Calculated properties

## CuRhS2 [P2_1/m]
r²SCAN results
average volume per atom: 18.0 Å3/atom

## WVC2 [P31m]
r2SCAN+SOC results
electronic density of states near the Fermi level (within about 0.4 eV): 0.345 states/eV per atom

## ordered InAs0.5P0.5 [P-4m2], F_i center
a hydrogen-like model (on r2SCAN+rVV10's band mass) results
remark: a hydrogen-like estimate
acceptor transition level relative to the valence band maximum: 0.02 eV
depth of the deepest CTL from the closest band edge: 0.02 eV

## indium nitride [P4_2/mnm]
r²SCAN results
calculated Eg (direct): 0.13 eV
measured: InN (wurtzite, P63mc): band gap 0.7 eV (298 K, approximate)

## TlScCl4 [P2/c]
r2SCAN+rVV10 results
electron mass parallel to the b-axis: 3.6 m0
effective electron mass at 9° to the [101] direction: 4.1 m0
effective electron mass at 7° to the [10−1] direction: 5.6 m0

## Ca2Y [Cmcm]
r²SCAN results
4d orbital population per Y atom (occupied states): 2.2
centre of gravity of the occupied Y 4d states with respect to the Fermi energy: -0.69 eV

## zinc germanium nitride [R-3m]
PBEsol results
minimum optical phonon frequency ω_min at the Γ point (imaginary modes negative): 92.80 1/cm

## BaZrSeS2 [P4/mmm]
r2SCAN+rVV10 results
convex hull distance ΔE_hull: 59 meV per atom
crystal binding energy relative to isolated atoms: 5.45 eV/atom
density ρ: 4.68 g/cm³

## Nb3Co2Ga3 [P-62m]
HSE06 results
magnetic moment: 0.29 μB/atom

## AgRhS2 [R-3m], elements: metals
r2SCAN+rVV10 results
energy cost of the most favourable interchange of two atoms of different species: 3.69 eV

## interface of In0.25Al0.4375Ga0.3125As0.5P0.5 with GaAs, pseudomorphic on GaAs(001)
HSE06+SOC results
electron barrier from In0.25Al0.4375Ga0.3125As0.5P0.5 into GaAs: -0.241 eV
hole barrier from In0.25Al0.4375Ga0.3125As0.5P0.5 into GaAs: -0.445 eV
calculated bandgap of In0.25Al0.4375Ga0.3125As0.5P0.5: 1.990 eV
calculated bandgap of GaAs: 1.304 eV

## PmPt2B2C [P4/mmm]
isotropic Eliashberg theory in r2SCAN results
superconducting transition temperature from isotropic Eliashberg theory: 12.5 K